Simulation summary

[r2SCAN meta-GGA] NaMnCrTe3 (space group No. 188): density = 5.53 g/cm³, cohesive energy = 3.06 eV/atom
[r2SCAN meta-GGA] Y2Ir3Ge5 (space group No. 72): density = 10.34 g/cm³, energy above competing phases = -2 meV/atom, cohesive energy = 5.68 eV/atom, states at Fermi level = 0.34 per eV per atom
[r2SCAN meta-GGA] 2H-YCuO2: density = 5.00 g/cm³, energy above competing phases = 20 meV/atom, cohesive energy = 6.02 eV/atom
[r2SCAN meta-GGA] SnGe (space group C2/m): density = 5.53 g/cm³, energy above competing phases = 35 meV/atom, cohesive energy = 3.54 eV/atom, states at Fermi level = 0.01 per eV per atom
[r2SCAN meta-GGA] TaNbO2N2 (space group No. 4): density = 8.64 g/cm³, energy above competing phases = 0 meV/atom, cohesive energy = 7.00 eV/atom
[r2SCAN meta-GGA] half-Heusler TiNiGe (space group F-43m): density = 6.67 g/cm³ [experiment: TiNiGe (NiTiSi type, Pnma): density = 7.11 g/cm³ (293 K, X-ray density, X-ray diffraction)]
[r2SCAN meta-GGA] W2Pt (space group No. 140): density = 19.10 g/cm³, mean distance to the nearest neighbour = 2.485 Å, lattice constant a = 6.211 Å, lattice constant c = 5.072 Å, mean distance from the Pt site to its 10 nearest neighbours = 2.678 Å
[a learned potential] amorphous Si0.6Y0.4O1.8: density = 3.482 g/cm³, number density = 72.298 atoms/nm³, mean coordination of the cations = 5.013
[r2SCAN meta-GGA] LaAuOSe (space group No. 100): density = 8.88 g/cm³
[r2SCAN meta-GGA] Dy5Co2Au (space group No. 140): density = 10.16 g/cm³, energy above competing phases = 24 meV/atom, states at Fermi level = 0.74 per eV per atom
[r2SCAN meta-GGA] TlPd2TiO5 (space group No. 65): density = 7.85 g/cm³, energy above competing phases = 109 meV/atom, cohesive energy = 4.73 eV/atom, states at Fermi level = 0.25 per eV per atom
[r2SCAN meta-GGA] ZnCoF6 (space group No. 225): density = 3.49 g/cm³, cohesive energy = 3.52 eV/atom
[r2SCAN meta-GGA] L10 MnNi (space group No. 123): density = 7.877 g/cm³, mean distance to the nearest neighbour = 2.543 Å, lattice constant a = 2.626 Å, lattice constant c = 3.474 Å, mean distance from the Ni site to its 12 nearest neighbours = 2.570 Å [experiment: a = 2.6, c = 3.55 Å (L1_0, small primitive tetragonal cell)]
[r2SCAN+rVV10] Cu2Ta2Se5 (space group R-3m): density = 8.42 g/cm³, energy above competing phases = 200 meV/atom, cohesive energy = 4.79 eV/atom, states at Fermi level = 0.55 per eV per atom
[r2SCAN+rVV10] amorphous In0.65Zn0.18Ga0.11Si0.06O1.44 (remark: a learned potential made the glass): density = 6.35 g/cm³
[r2SCAN+rVV10] BaTe3S6 (space group Cmc21): density = 4.35 g/cm³
[r2SCAN+rVV10] Y6SnSb2 (space group No. 189): density = 5.81 g/cm³
[r2SCAN+rVV10] BaHf9N12 (space group C2/m): density = 9.97 g/cm³, energy above competing phases = 33 meV/atom, cohesive energy = 7.32 eV/atom, states at Fermi level = 0.16 per eV per atom
[r2SCAN+rVV10] amorphous Si0.41Y0.33Al0.26O1.71 (remark: a learned potential made the glass): density = 3.663 g/cm³, Young's modulus = 98.784 GPa, mean coordination of the cations = 4.978, mean bond length = 1.979 Å, formation energy = -3.337 eV/atom
[r2SCAN+rVV10] amorphous Si0.66Ba0.34O1.66 (remark: a learned potential made the glass): density = 3.670 g/cm³, Young's modulus = 56.138 GPa, mean coordination of the cations = 5.220, mean bond length = 2.206 Å, formation energy = -3.136 eV/atom
[r2SCAN meta-GGA] USbS (space group P4/nmm): density = 8.77 g/cm³
[r2SCAN meta-GGA] zinc-blende BeSe (space group F-43m): density = 4.23 g/cm³, energy above competing phases = -939 meV/atom, cohesive energy = 4.11 eV/atom [experiment: density = 4.315 g/cm³ (sphalerite), cohesive energy = 725 kJ/mol, or 3.76 eV per atom (heats of formation)]
[DFT (PBEsol)] Y8Fe (space group No. 189): density = 5.067 g/cm³, mean distance to the nearest neighbour = 3.081 Å, lattice constant a = 8.926 Å, lattice constant c = 3.644 Å, mean distance from the Fe site to its 6 nearest neighbours = 2.777 Å
[r2SCAN+U] Cu5FeO4 (space group P-1): density = 5.27 g/cm³, energy above competing phases = 58 meV/atom